With r²SCAN, we obtain for Ca₆RhAg₂ (space group P6̄2m, No. 189) an ω_p of 2.6 eV, a r.m.s. band velocity at the Fermi level of 0.42 ×10⁶ m/s, a DOS at E_F summed over both spin channels of 0.43 per eV per atom, an electron–phonon coupling constant λ of 0.15, a transport e-ph coupling strength (λ_tr) of 0.16 and a phonon energy at which the cumulative transport electron-phonon coupling reaches half its total of 8.2 meV.

With TM, we obtain for CuS (space group P3m1, No. 156) a calculated band gap E_g of 0.00 eV.

Calculations on WMo₃Te₂Se₂S₄ (space group P3m1, No. 156) (at a temperature of 300 K) with r2SCAN+rVV10 (remark: metallic, and in good metals electrons carry most of the heat; the lattice part leaves out scattering by electrons, so may be too high) yield a lattice component of thermal conductivity (κ_l) of 40 W m-1 K-1, a lattice thermal conductivity κ_l in the absence of isotopic disorder of 47 W m-1 K-1, a lattice thermal conductivity including grain-boundary scattering (100 nm grains) of 17 W m-1 K-1, a lattice component of thermal diffusivity of 22 mm²/s, a C_V/V of 1.81 MJ/(m³ K) and a C_v-weighted anharmonic phonon linewidth as % of frequency of 0.30.

Calculations on neutral v_{Pt} in MgPt₄PdSb (space group P4/mmm, No. 123) (supercell size: 28 atoms, reference: pure elements) with PET-OMAD-S (machine-learned potential) yield an E_form of 1.44 eV.

Calculations on V₉Cr₃Ni₄ (space group P4₂/mmc, No. 131) with r²SCAN yield an incompressibility of 190 GPa.

With r2SCAN+rVV10, we obtain for F-43m BN(110) on P63/mmc WSe2(0001) a work of separation W_sep of 0.33 J/m2, a d_min (film–substrate) of 3.26 Å and an interfacial dipole of -0.05 eV.

With r²SCAN, we obtain for Ag₂CdGeS₄ (space group Pna2₁, No. 33) (remark: signs depend on the cell's orientation) a clamped-ion electro-optic coefficient r33 of 2.31 pm/V, a clamped-ion electro-optic coefficient r13 of -1.02 pm/V, a clamped-ion electro-optic coefficient r23 of -0.69 pm/V, a clamped-ion electro-optic coefficient r51 of -0.98 pm/V and a clamped-ion electro-optic coefficient r42 of -0.67 pm/V.

With PBEsol, we obtain for the (100) face of CeCu₂Si₂ (space group I4/mmm, No. 139) (8.1 Å thick) a surface energy per unit area of 1.86 J/m2.

With r²SCAN, we obtain for Ti₃Ni₂Pd₂Sb₄ (space group Pm, No. 6) a nearest-neighbour bond length d(Ni–Sb) of 2.50 Å, a nearest-neighbour bond length d(Pd–Sb) of 2.59 Å, a nearest-neighbour bond length d(Ti–Ni) of 2.62 Å and a nearest-neighbour bond length d(Ti–Sb) of 2.68 Å.

Calculations on Tl2Pd3(P2O7)2 (space group Imma) with r2SCAN shifted to the HSE06 gap yield a long-wavelength refractive index of 1.84, a high-frequency relative permittivity of 3.39, an optical constant n at 589 nm of 1.89, an optical anisotropy Δn in the long-wavelength limit of 0.033, a birefringence value (Δn) at λ = 589 nm of 0.047 and a V-number of 25.

With PBEsol, we obtain for Ni₃AgSn₂Bi (space group Cm, No. 8) a heat of formation of -0.07 eV per atom.

Calculations on ZrPd5Au2 (space group Pbam) with r²SCAN yield a Zr 4d projected DOS at the Fermi level (states/eV per Zr atom) of 0.36, a Pd 4d projected DOS at the Fermi level (states/eV per Pd atom) of 0.19 and an Au 5d projected DOS at the Fermi level (states/eV per Au atom) of 0.059.

Calculations on Zn₂SSe (space group P6₃mc, No. 186) with HSE06 yield a calculated band gap E_g of 2.66 eV.

Calculations on Ag₄ZrSe₄ (space group I4̄2m, No. 121) with r²SCAN yield an ordinary index of refraction n_o (E ⊥ c) of 2.650 and a n_c of 2.606.

With r2SCAN+rVV10, we obtain for Ag₂CuRhCl₆ (space group P1, No. 1) a V_zz at the Cu nucleus of 3.19 ×10²¹ V/m², a (V_xx − V_yy)/V_zz at the Cu site of 0.03, a modulus of the copper nuclear quadrupole coupling e²Qq/h of 17.0 MHz, a max. NQR freq. (Cu) of 8.50 MHz, a V_zz at the Rh nucleus of -2.24 ×10²¹ V/m² and a (V_xx − V_yy)/V_zz at the Rh site of 0.36.

With HSE06, we obtain for Cu3Mg2SbO6 (space group R-3c) a calculated minimum direct energy gap of 2.50 eV.

With r2SCAN+rVV10, we obtain for F4̄3m BeSe (111)A on P3̄m1 HfS₂ (0001) a work of separation W_sep of 0.40 J/m2, a d_min (film–substrate) of 2.31 Å and an interfacial dipole of 0.08 eV.

Calculations on Rb₂TeSe (space group Pnma, No. 62) with r2SCAN+rVV10 yield an energy above the convex hull of 0.0 meV atom⁻¹, a cohesive energy per atom of 2.80 eV per atom, a theoretical density of 4.19 g/cm3 and a formation enthalpy with spin-orbit coupling of -1.080 eV per atom.

Calculations on AgSnCl₃ (space group P1, No. 1) with PBEsol yield a V/N of 30.4 A^3/atom.

Calculations on MnFe2Ga3 (space group P4/mmm) with r²SCAN yield a shear modulus G of 67 GPa and an elastic modulus of 170 GPa.

Calculations on H (space group P6₃/mmc, No. 194) with HSE06+D3 (remark: doubtful: two programs disagree under rVV10) yield a softest optical mode frequency at q = 0 (negative if unstable) of -199.3 cm^-1.

With PET-OMat-S (machine-learned potential), we obtain for Hf₅NbB₄ (space group P4/m, No. 83) a V/N of 14.3 A^3/atom.

Calculations on gamma-Ni₂SiO₄ with r²SCAN yield a magnetic moment per atom of 0.00 μ_B/atom.

Calculations on the C_{Si}–Nᵢ center in 4H-SiC (space group P6₃mc, No. 186) with r²SCAN (remark: C_Si–N_i(0) can rearrange into a lower defect; C_Si–N_i can rearrange into a lower defect; N_i can rearrange into a lower defect) yield an E_b (isolated defects minus complex) for (C_{Si}-Nᵢ)⁰ from C_{Si}⁰ + Nᵢ⁰ of 1.85 eV.